{"formula": "tetragonal Ta₇Ni", "sg": "I4/mmm, #139", "xc": "PBEsol+DMFT", "max. long-lived d moment (PM state) [Bohr magnetons]": 0.049, "highest instantaneous on-site magnetic moment of the d electrons [Bohr magnetons]": 1.083, "quasiparticle mass enhancement": 1.026}
{"formula": "tetragonal Co₃Cu₅", "sg": "P4/mmm, #123", "xc": "PBEsol+DMFT", "max. long-lived d moment (PM state) [Bohr magnetons]": 1.124, "highest instantaneous on-site magnetic moment of the d electrons [Bohr magnetons]": 1.666, "quasiparticle mass enhancement": 3.258}
{"formula": "FeCu2", "sg": "Fmmm", "xc": "PBEsol+DMFT", "remark": "not the ground state", "max. long-lived d moment (PM state) [Bohr magnetons]": 2.047, "highest instantaneous on-site magnetic moment of the d electrons [Bohr magnetons]": 2.451}
{"formula": "RuAl2", "sg": "I4/mmm", "case": "+0.75% uniaxial strain along [001]", "xc": "PBEsol+DMFT", "max. long-lived d moment (PM state) [Bohr magnetons]": 0.000, "highest instantaneous on-site magnetic moment of the d electrons [Bohr magnetons]": 1.383, "quasiparticle mass enhancement": 1.089}
{"formula": "Co3Au3Sn2", "sg": "P-4m2", "xc": "PBEsol+DMFT", "max. long-lived d moment (PM state) [Bohr magnetons]": 0.776, "highest instantaneous on-site magnetic moment of the d electrons [Bohr magnetons]": 1.557, "quasiparticle mass enhancement": 1.961}
{"formula": "B27-TiB", "case": "Ga at the B position, 25% Ga", "xc": "PBEsol+DMFT", "max. long-lived d moment (PM state) [Bohr magnetons]": 0.125, "highest instantaneous on-site magnetic moment of the d electrons [Bohr magnetons]": 1.597}
{"formula": "cubic HfNi₄Au", "sg": "F-43m, #216", "xc": "PBEsol+DMFT", "max. long-lived d moment (PM state) [Bohr magnetons]": 0.105, "highest instantaneous on-site magnetic moment of the d electrons [Bohr magnetons]": 1.014, "quasiparticle mass enhancement": 1.555}
{"formula": "cubic NbMoRuCo", "sg": "F-43m, #216", "case": "-2.4% uniaxial strain along [111]", "xc": "PBEsol+DMFT", "max. long-lived d moment (PM state) [Bohr magnetons]": 0.642, "highest instantaneous on-site magnetic moment of the d electrons [Bohr magnetons]": 1.770, "quasiparticle mass enhancement": 1.540}